CaEu2B2O6 [#166]
functional: r2SCAN
calculated band gap Eg: 0.50 eV

LiRb2SbCl6 [#164]
functional: r2SCAN+rVV10, calibrated
δIS(¹²¹Sb): -10.84 mm/s

barium magnesium molybdenum nitride (Ba2MgMoN4) [#4]
functional: HSE06
calculated minimum vertical gap between the valence and conduction bands: 3.68 eV

C [Fd-3m], +1% biaxial strain in the (001) plane
functional: PBE
E_strain: 3.922 meV per atom
average in-plane stress (tensile positive): 11.04 GPa

manganese gallium sulfide (Mn2Ga2S5) [#164]
functional: r2SCAN+rVV10
E_f: -0.94 eV atom⁻¹

calcium iodide (CaI2) [#164]
functional: rev-vdW-DF2
net magnetization: 0.00 Bohr magnetons per atom

Cs2SiF6 [#225]
functional: HSE06
calculated minimum vertical gap between the valence and conduction bands: 9.32 eV

YCaH3F [#160]
functional: r2SCAN
E_f: -1.54 eV atom⁻¹